Calculated properties

Zn5Se4S (space group R3m) by DFT-r2SCAN -> E_b (hydrogenic donor) 23.3 meV, effective Bohr radius of a hydrogenic donor 32.9 Å, ε_static (point-charge screening) 9.4